Simulation summary

crystal; symmetry; theory; formation energy [eV/atom]; observed
Pd4Cu3In; P4/mmm; r²SCAN; -0.30; -
zinc-blende GaN; #216; r2SCAN+rVV10; -0.71; GaN (P63mc): formation enthalpy = -160 kJ/mol
Y4ZnTe3; Cmcm; r2SCAN+rVV10; -1.27; -
PbBa2TeO6; #12; HSE06; -1.98; -